Simulation summary

* Na3VB6O13 [P212121], on the r2SCAN structure: LC-ωPBE calculated minimum direct energy gap 10.91 eV
* CoRuSi4 [R-3m]: PET-OMat-S (machine-learned potential) (remark: without LO-TO splitting) highest-frequency Γ mode without LO–TO splitting 347 cm^-1
* Ag4SbSe [P4/mmm]: r²SCAN principal EFG component V_zz at the Ag site 1.56 ×10²¹ V/m², electric field gradient asymmetry η at the silver nucleus 0.53, principal EFG component V_zz at the Sb site -8.33 ×10²¹ V/m², electric field gradient asymmetry η at the antimony nucleus 0.00, magnitude of e²qQ/h at the Sb site 109 MHz, max. NQR freq. (Sb) 32.8 MHz
* CaCeFeN3 [P2_1/m]: HSE06 calculated band gap E_g 1.06 eV